Calculated properties

## IrB (Cmcm), -1.5% biaxial strain in the (010) plane
WC results
density of states within about 0.2 eV of the Fermi energy: 0.144 states/eV per atom

## YTaB4 (P6/mmm), on the lattice of YVB4
MS1 results
density of states within about 0.2 eV of the Fermi energy: 0.138 states/eV per atom

## V3Ir2 (P4/mmm)
LAK results
density of states within about 0.2 eV of the Fermi energy: 0.943 states/eV per atom

## ZrRuFeSn (F-43m), +1.6% uniaxial strain along [110]
LDA results
density of states within about 0.2 eV of the Fermi energy: 0.173 states/eV per atom
mean magnitude of the group velocity on the Fermi surface: 2.147 10⁵ m/s
elastic strain energy: 3.161 meV per atom
σ (uniaxial, tension positive): 4.169 GPa

## Ta5Fe (P4/mmm)
HSE06 results
density of states within about 0.2 eV of the Fermi energy: 0.767 states/eV per atom
degree of spin polarisation around EF: 12.04 %
maximum site-projected spin moment: 2.534 Bohr magnetons

## Pt5NiGe3 (Amm2)
PBEsol results
density of states within about 0.2 eV of the Fermi energy: 0.269 states/eV per atom

## Ca2Tl3Al (Cm)
BEEF-vdW results
density of states within about 0.2 eV of the Fermi energy: 0.510 states/eV per atom

## ZrRhPdCo (Pmmm)
r2SCAN results
density of states within about 0.2 eV of the Fermi energy: 0.415 states/eV per atom
mean magnitude of the group velocity on the Fermi surface: 4.775 10⁵ m/s
degree of spin polarisation around EF: -70.88 %
Voigt–Reuss–Hill shear modulus: 84.42 GPa
Hill Young's modulus EH: 219.4 GPa
maximum site-projected spin moment: 1.783 Bohr magnetons

## TaIr2 (101) surface (I41/amd), 7.7 Å film
vdW-DF-cx results
density of states within about 0.2 eV of the Fermi energy: 0.739 states/eV per atom

## ScHgIn2 (P4/mmm)
r2SCAN results
density of states within about 0.2 eV of the Fermi energy: 0.346 states/eV per atom
mean magnitude of the group velocity on the Fermi surface: 8.148 10⁵ m/s

## Ti3MoSi4 (Pmmm), +3% biaxial strain in the (001) plane, other dimensions held
HSE06 results
density of states within about 0.2 eV of the Fermi energy: 0.314 states/eV per atom

## Rh3Ga (P63/mmc)
PBEsol results
density of states within about 0.2 eV of the Fermi energy: 0.803 states/eV per atom
Voigt–Reuss–Hill shear modulus: 64.12 GPa
Hill Young's modulus EH: 177.0 GPa
elastic stiffness constant C11: 368.3 GPa
elastic stiffness constant C12: 203.0 GPa
elastic stiffness constant C13: 160.0 GPa